O8 Pu1 Tl1 V2 [C2/m, No. 12] was studied in r2SCAN, where its unit cell volume (Z = 2) equals 432.5 Å³. Ge5 Pb1 [Imm2, No. 44] was studied in HSEsol, where its unit cell volume (12 atoms) equals 297.7 Å³ and its volume per atom equals 24.81 Å³. Cd2 Mg1 Te3 [Cmc21, No. 36] was studied in optB86b-vdW, where its unit cell volume (Z = 4) equals 832.4 Å³ and its volume per atom equals 34.68 Å³. Ge3 Si7 V1 W4 [Cm, No. 8] was studied in PET-OMat-S (machine-learned potential), where its unit cell volume (Z = 2) equals 421.4 Å³ and its volume per atom equals 14.05 Å³. Within r2SCAN, Al1 Mo2 Na1 O8 [C2/c, No. 15] is found to have a unit cell volume of 671.5 Å³ and a number of formula units Z of 4. Within PBEsol, B2 Mn5 Si1 [I4/mcm, No. 140] is found to have a unit cell volume of 304.5 Å³, a number of formula units Z of 4 and a volume per atom of 9.515 Å³. La2Sb [P4/nmm] was studied in PET-OMat-S (machine-learned potential), where its unit cell volume equals 198.8 Å³ and its number of formula units Z equals 2. Mn4O7F [P21] was studied in r2SCAN+U, where its unit cell volume (Z = 2) equals 230.4 Å³ and its volume per atom equals 9.600 Å³.